Simulation summary

Zr₄N₃S in #194 was studied in r2SCAN, where its average volume per atom equals 13 Å3/atom.

CH₄N₂S in #129 was studied in r2SCAN+D3(BJ), where its average volume per atom equals 11 Å3/atom.

AuBi in Fm-3m was studied in PBEsol, where its average volume per atom equals 25 Å3/atom.

Hf₂Zr₂C₃Cl₂ in #166 was studied in r2SCAN+D4, where its average volume per atom equals 16 Å3/atom.

Si₄Ge₃C in #215 was studied in PET-OMAD-S (machine-learned potential), where its average volume per atom equals 18 Å3/atom.

Within PBEsol, ordered Zr₀.₂₅Hf₀.₇₅Si₀.₇₅Ge₀.₂₅ in #6 is found to have an average volume per atom of 17 Å3/atom.

Within r2SCAN+U, CaMnMo₂O₈ in #119 is found to have an average volume per atom of 14 Å3/atom.

Within SevenNet-0 (machine-learned potential), Ba2TiRuO6 in Fm-3m is found to have an average volume per atom of 13 Å3/atom.